At the r²SCAN level, PdAu [Pm-3m] shows an electronic density of states at the Fermi level N(EF) of 0.62 per eV per atom.
According to r²SCAN, the terbium cobalt carbide Tb4Co2C3 [P2/m] has an electronic density of states at the Fermi level N(EF) of 0.37 per eV per atom.
According to r²SCAN, the calcium copper germanide Ca2CuGe6 [Amm2] has an electronic density of states at the Fermi level N(EF) of 0.33 per eV per atom.
According to r²SCAN, the lithium samarium antimonide Li3SmSb2 [P-3m1] has an electronic density of states at the Fermi level N(EF) of 0.016 per eV per atom.
At the r²SCAN+rVV10 level, Tl3Ce2CrSe6 [C2/m] shows an electronic density of states at the Fermi level N(EF) of 0.49 per eV per atom.
At the r²SCAN level, intermetallic LaAu2GaAl [I-4m2] shows an electronic density of states at the Fermi level N(EF) of 0.44 per eV per atom.
At the r²SCAN level, intermetallic ZrV2Ga2 [I4/mmm] shows an electronic density of states at the Fermi level N(EF) of 0.48 per eV per atom.
According to r²SCAN, intermetallic MgPd6Au8 [R-3] has an electronic density of states at the Fermi level N(EF) of 0.28 per eV per atom.
At the r²SCAN level, intermetallic ZrIr7 [Fm-3m] shows an electronic density of states at the Fermi level N(EF) of 0.60 per eV per atom.
According to r²SCAN, intermetallic CaLa2Ag2Al7 [R-3m] has an electronic density of states at the Fermi level N(EF) of 0.42 per eV per atom.
At the r²SCAN level, intermetallic Ca2PtSn2 [C2/m] shows an electronic density of states at the Fermi level N(EF) of 0.35 per eV per atom.
According to r²SCAN+U, the barium lanthanum manganese oxide BaLa3Mn4O12 [Im-3m] has an electronic density of states at the Fermi level N(EF) of 0.079 per eV per atom.